Simulation summary

1. monoclinic BaSi7N10 (Pc, no. 7), missing silicon atom (v_Si), 2a (0.42, 0.03, 0.34): HSE06 (remark: further charges may be stable) E(-2/-3) - E_VBM 2.29 eV, E_CBM - E(-2/-3) 2.98 eV, E(-3/-4) - E_VBM 3.28 eV, E_CBM - E(-3/-4) 1.99 eV
2. Ti2O(0001) on AlSb(111)B: r2SCAN+rVV10 (remark: this method failed a lab check: work of separation) work of separation (WoS) 3.07 J m⁻²